* La₁₁Pt₄In₉ [Cmmm, #65]: DFT (r2SCAN) DOS(EF) (with SOC) 0.61 per eV per atom
* antifluorite Li₂O, Na-for-Li substitution, defect formation energy minimized over growth conditions: r2SCAN with HSE06 band edges formation energy at the VBM for charge state +1 0.13 eV, formation energy at the VBM for charge state 0 0.86 eV
* PbSe [P63mc]: PET-OMat-S (machine-learned potential) (remark: doubtful: it includes the strain energy of another functional's geometry) E_f -0.37 eV per atom [experiment: PbSe (Fm-3m): formation enthalpy -102.9 kJ/mol (298 K)]
* SrYCuSe₃ [Cmcm, #63], mobile holes (h⁺): HSE06+SOC (S²σ/τ)_max at T = 300 K 5.6 ×10¹⁰ W/(m K² s), (S²σ/τ)_max at T = 600 K 16 ×10¹⁰ W/(m K² s), (S²σ/τ)_max at T = 900 K 27 ×10¹⁰ W/(m K² s)
* Sb₂Se₂S [R3̄m, #166], n-type carriers: r2SCAN+SOC (remark: The undoped crystal's own electrons and holes change the coefficient by 10 μV/K or more up to 10¹⁸ per cm³ at 300 K, up to 10¹⁹ at 600 K and up to 10¹⁹ at 900 K, and the second set's often at heavier doping and lower temperature too. Those values, of which some even have their sign reversed, hang on the gap, and on giving electrons and holes the same relaxation time. r2SCAN usually makes a gap too narrow. HSE06 gives these bands a gap of 0.18 eV) peak relaxation-time-normalized power factor at 300 K with S at least 100 μV K⁻¹ in absolute value 1.3 ×10¹⁰ W/(m K² s)
* BaPaTaO₆ [P3̄1c, #163]: DFT (r2SCAN) EFG tensor eigenvalue Vzz for Ta 1.91 ×10²¹ V/m², ηQ(Ta) 0.00, Ta quadrupolar coupling magnitude 146 MHz, maximum tantalum nuclear quadrupole resonance (NQR) frequency 31.3 MHz, EFG tensor eigenvalue Vzz for O -0.92 ×10²¹ V/m², ηQ(O) 0.88
* Hf₂RuPd [P4/mmm, #123]: DFT (r2SCAN) (remark: metallic, and in good metals electrons carry most of the heat) K/μ 3.01, longitudinal elastic wave velocity (vl) 4.43 km/s, transverse elastic wave velocity vt 2.13 km/s, average speed of sound 2.39 km/s, T_Debye 274 K, minimum lattice thermal conductivity κ_min 0.72 W m⁻¹ K⁻¹
* ZnMo2O7 [C2/c]: DFT (r2SCAN) ρ 5.27 g/cm3, E_hull (compound itself excluded from the hull) 17 meV atom⁻¹, cohesive energy 5.26 eV per atom
* Sr2CrZrO6 [I4/m]: r2SCAN+U mean Bader effective charge QB of Sr 1.62 e, mean Bader effective charge QB of Cr 2.12 e, mean Bader effective charge QB of Zr 2.60 e, mean Bader effective charge QB of O -1.33 e
* ScNbIr₂Sb₂ [Pmn2₁, #31]: DFT (r2SCAN) (remark: without LO-TO splitting) highest phonon wavenumber at q = 0 (without LO–TO splitting) 274 cm-1
* ilmenite-type CuVO3 [R-3], interstitial V, in the growth that favours it most: r2SCAN with HSE06 band edges (remark: further charges may be stable) formation energy at the VBM for charge state +1 2.26 eV, formation energy at the VBM for charge state 0 3.46 eV
* HfTa2Co2CuInSn2 [Imm2], (141) surface, no spin: DFT (r2SCAN) (remark: may be polar) γ_surf 2.28 J m⁻²
* NaLiGa2Si4O12 [C2]: hybrid DFT (HSE06) calculated smallest direct band-gap energy Eg,dir 6.62 eV, calculated SOC-corrected band gap 6.47 eV
* ZnMn2TiO6 [R3], -0.75% biaxial strain in the (0001) plane: r2SCAN+rVV10 effective mass of electrons 2.10 m₀
* chantalite (CaAl₂SiO₄(OH)₄): DFT (r2SCAN) (remark: without LO-TO splitting) highest phonon wavenumber at q = 0 (without LO–TO splitting) 3769 cm-1
* BaGdAgS₃ [Cmcm, #63]: r2SCAN+rVV10 hull distance 0.0 meV atom⁻¹, cohesive energy 5.06 eV per atom, ρ 5.68 g/cm3